Calculated properties

amorphous Mo72Al28 was studied in r2SCAN meta-GGA (remark: a learned potential made the glass; some cells are partly ordered; this method failed its lab check), where its κ_e + κ_L at 600 K equals 10.9 W/mK.
amorphous Zr56P25Ir14Si5 was studied in r2SCAN meta-GGA (remark: a learned potential made the glass; this method failed its lab check), where its κ_e + κ_L at 600 K equals 7.06 W/mK.